Task: estimate the DFT-r2SCAN result for triclinic BaAuO4 (P-1, no. 2) (in the BaCuO4 lattice) (remark: without LO-TO splitting).
Answer: maximum zone-center phonon frequency (no LO-TO splitting) 1198 cm⁻¹